Computed values

r2SCAN+rVV10 run on C8H15ClN4O3 (P-1) finished: volume of the unit cell = 550.6 Å³, number of formula units Z = 2
WC run on Ru2PtNiAl4 (P4mm) finished: conventional cell volume (Z = 1) = 106.3 Å³, volume per atom = 13.28 Å³
r2SCAN+U run on Ni4CoGeO8 (F-43m) finished: volume of the conventional unit cell (56 atoms) = 555.0 Å³, volume per atom = 9.910 Å³
SevenNet-0 (machine-learned potential) run on monoclinic ordered Hf₀.₆₂₅Zr₀.₃₇₅Si (C2) finished: volume of the conventional unit cell (32 atoms) = 557.0 Å³
DFT-r2SCAN run on monoclinic Mo₃NbB₄ (Cm) finished: volume of the unit cell = 169.0 Å³, number of atoms in the cell = 16
r2SCAN+D4 run on monoclinic AsHBr₂ (P2₁) finished: conventional cell volume (Z = 2) = 197.7 Å³
DFT-r2SCAN run on η-carbide Mn₃Mo₃C finished: unit-cell volume = 1449 Å³, number of formula units Z = 16
rev-vdW-DF2 run on rhombohedral Bi₂SiTe₄ (R3̄m) finished: cell volume V (hexagonal axes) = 668.6 Å³, number of atoms in the cell = 21